First-principles data

Within r2SCAN, LaAg7Al5 [Imm2] is found to have a magnetic moment per atom of 0.00 Bohr magnetons per atom.
C10H10Cl10Cu3N2 [P-1] was studied in r²SCAN+rVV10, where its magnetic moment per atom equals 0.03 Bohr magnetons per atom.
Within r²SCAN+rVV10, CsAmCl6 [R-3m] is found to have a magnetic moment per atom of 0.00 Bohr magnetons per atom.
GaAlP2 [Pmc21] was studied in r2SCAN, where its magnetic moment per atom equals 0.00 Bohr magnetons per atom.
Within r2SCAN, Ba6SnGe2 [Immm] is found to have a magnetic moment per atom of 0.00 Bohr magnetons per atom.
YMnVSi2 [I-4m2] was studied in r2SCAN (remark: doubtful), where its magnetic moment per atom equals 0.16 Bohr magnetons per atom.
rock salt CeS was studied in LDA, where its magnetic moment per atom equals 0.00 Bohr magnetons per atom.
Within r²SCAN+rVV10, VSBr [P2_1/m] is found to have a magnetic moment per atom of 0.67 Bohr magnetons per atom.
BiSb4Te2 [C2/m] was studied in r²SCAN+D4, where its magnetic moment per atom equals 0.00 Bohr magnetons per atom.
Within r2SCAN, LaMoO4 [C2/c] is found to have a magnetic moment per atom of 0.17 Bohr magnetons per atom.
MgCdMn4Te6 [P3m1] (on the lattice of MgCdZn4Te6) was studied in r2SCAN, where its magnetic moment per atom equals 1.67 Bohr magnetons per atom.
BiInO4 [P2/c] was studied in r2SCAN, where its magnetic moment per atom equals 0.00 Bohr magnetons per atom.